Computed values

Task: estimate the r²SCAN result for Ba$_2$Ga$_3$Ge$_5$ (space group P$\bar{4}$m2).
Answer: ΔE$_{hull}$ 114 meV per atom, atomisation energy per atom 3.55 eV/atom, density of states at the Fermi energy 0.28 per eV per atom, bare linear specific-heat coefficient γ$_b$ 6.6 mJ/(mol K²) and crystallographic density D$_x$ 6.07 g/cc

Task: estimate the r²SCAN result for BaScZn4 (space group P6/mmm).
Answer: ΔE$_{hull}$ 0.0 meV per atom, atomisation energy per atom 2.34 eV/atom, density of states at the Fermi energy 0.46 per eV per atom, bare linear specific-heat coefficient γ$_b$ 6.48 mJ/(mol K²) and crystallographic density D$_x$ 5.51 g/cc

Task: estimate the r²SCAN result for LaHfFe$_{10}$ (space group Pmmm).
Answer: ΔE$_{hull}$ 135 meV per atom, atomisation energy per atom 4.68 eV/atom, density of states at the Fermi energy 0.65 per eV per atom, bare linear specific-heat coefficient γ$_b$ 18.4 mJ/(mol K²), crystallographic density D$_x$ 8.27 g/cc and formation energy with SOC 0.067 eV/atom

Task: estimate the r²SCAN result for Y2MnPt3Ga4 (space group P-4m2).
Answer: ΔE$_{hull}$ 31 meV per atom, atomisation energy per atom 4.92 eV/atom, density of states at the Fermi energy 0.56 per eV per atom, bare linear specific-heat coefficient γ$_b$ 13.1 mJ/(mol K²), crystallographic density D$_x$ 9.94 g/cc and formation energy with SOC -0.925 eV/atom

Task: estimate the r²SCAN result for Ag$_5$Zn$_4$Sn (space group P4/mmm).
Answer: ΔE$_{hull}$ 59 meV per atom, atomisation energy per atom 2.33 eV/atom, density of states at the Fermi energy 0.26 per eV per atom, bare linear specific-heat coefficient γ$_b$ 6.2 mJ/(mol K²), crystallographic density D$_x$ 9.06 g/cc and formation energy with SOC 0.019 eV/atom

Q: What does r²SCAN give for La$_5$Ni (space group Cmcm)?
A: The ΔE$_{hull}$ is 69 meV per atom, the atomisation energy per atom is 4.09 eV/atom, the density of states at the Fermi energy is 0.93 per eV per atom, the bare linear specific-heat coefficient γ$_b$ is 13.14 mJ/(mol K²) and the crystallographic density D$_x$ is 6.37 g/cc.

Q: What does r²SCAN give for Lu3TlN (space group Pm-3m)?
A: The ΔE$_{hull}$ is 0.0 meV per atom, the atomisation energy per atom is 5.04 eV/atom, the density of states at the Fermi energy is 0.36 per eV per atom, the bare linear specific-heat coefficient γ$_b$ is 4.25 mJ/(mol K²), the crystallographic density D$_x$ is 12.24 g/cc and the formation energy with SOC is -1.087 eV/atom.

Task: estimate the r2SCAN+rVV10 result for Ca$_7$Bi$_3$O$_2$ (space group Cmmm).
Answer: ΔE$_{hull}$ 114 meV per atom, atomisation energy per atom 4.10 eV/atom, density of states at the Fermi energy 0.32 per eV per atom, bare linear specific-heat coefficient γ$_b$ 9.0 mJ/(mol K²), crystallographic density D$_x$ 5.30 g/cc and formation energy with SOC -1.675 eV/atom